Computed values

When V2Te2O7F2 (P-1) (at 300 K) is calculated with r²SCAN+U+rVV10, the κ-weighted median phonon group velocity for transport along the least conductive direction is 1.4 km s⁻¹ and the median τ_ph (heat carriers, lowest-κ direction) is 5.6 ps.

We ran r²SCAN+rVV10 on Y2TlCsS4 (P-6m2) (at 300 K) and found that its κ-weighted median phonon group velocity for transport along the least conductive direction is 2.2 km s⁻¹ and its median τ_ph (heat carriers, lowest-κ direction) is 34 ps.

We ran r²SCAN+rVV10 on MnPS3 (C2/m) (at 600 K) and found that its κ-weighted median phonon group velocity for transport along the least conductive direction is 2.1 km s⁻¹ and its median τ_ph (heat carriers, lowest-κ direction) is 26 ps.

When SmCsSiS4 (P212121) (at 300 K) is calculated with r²SCAN+rVV10, the median group velocity v_g of the heat carriers in the direction of maximum thermal conductivity is 1.3 km s⁻¹ and the median τ_ph (heat carriers, highest-κ direction) is 8.6 ps.

When InSr3P3 (Pnma) (at 600 K) is calculated with r²SCAN+rVV10, the κ-weighted median phonon group velocity for transport along the least conductive direction is 1.5 km s⁻¹ and the median τ_ph (heat carriers, lowest-κ direction) is 7.3 ps.

We ran r²SCAN+rVV10 on MoTeS (R3m) (at 300 K) and found that its κ-weighted median phonon group velocity for transport along the least conductive direction is 1.5 km s⁻¹ and its median τ_ph (heat carriers, lowest-κ direction) is 99 ps.

When TiCsBr3 (C2/m) (at 300 K) is calculated with r²SCAN+U+rVV10, the median group velocity v_g of the heat carriers in the direction of maximum thermal conductivity is 1.2 km s⁻¹ and the median τ_ph (heat carriers, highest-κ direction) is 2.0 ps.

We ran r²SCAN+rVV10 on MgTe (Pmmn) (at 300 K) and found that its κ-weighted median phonon group velocity for transport along the least conductive direction is 0.80 km s⁻¹ and its median τ_ph (heat carriers, lowest-κ direction) is 20 ps.

When PtCuAgO4 (C2/m) (at 300 K) is calculated with DFT-r2SCAN, the median group velocity v_g of the heat carriers in the direction of maximum thermal conductivity is 2.1 km s⁻¹ and the median τ_ph (heat carriers, highest-κ direction) is 10 ps.

We ran r²SCAN+rVV10 on GaGeS (R-3m) (at 300 K) and found that its median group velocity v_g of the heat carriers in the direction of maximum thermal conductivity is 1.9 km s⁻¹ and its median τ_ph (heat carriers, highest-κ direction) is 28 ps.

We ran DFT-r2SCAN on Zn4KAsP2 (R-3m) (at 300 K) and found that its median group velocity v_g of the heat carriers in the direction of maximum thermal conductivity is 1.7 km s⁻¹ and its median τ_ph (heat carriers, highest-κ direction) is 2.6 ps.

We ran r²SCAN+U+rVV10 on VOBr (Pmmn) (at 300 K) and found that its κ-weighted median phonon group velocity for transport along the least conductive direction is 1.5 km s⁻¹ and its median τ_ph (heat carriers, lowest-κ direction) is 61 ps.

We ran r²SCAN+rVV10 on RhSb3S8 (R-3m) (at 600 K) and found that its median group velocity v_g of the heat carriers in the direction of maximum thermal conductivity is 2.2 km s⁻¹ and its median τ_ph (heat carriers, highest-κ direction) is 5.4 ps.

We ran DFT-r2SCAN on CaO3 (Aea2) (at 300 K) and found that its median v_g of heat-carrying phonons is 3.1 km s⁻¹.

When VNICl3 (P-1) (at 300 K) is calculated with r²SCAN+U+rVV10, the median group velocity v_g of the heat carriers in the direction of maximum thermal conductivity is 1.4 km s⁻¹ and the median τ_ph (heat carriers, highest-κ direction) is 7.6 ps.

We ran r²SCAN+rVV10 on BiMnSe2I (C2/m) (at 300 K) and found that its median group velocity v_g of the heat carriers in the direction of maximum thermal conductivity is 1.1 km s⁻¹ and its median τ_ph (heat carriers, highest-κ direction) is 6.9 ps.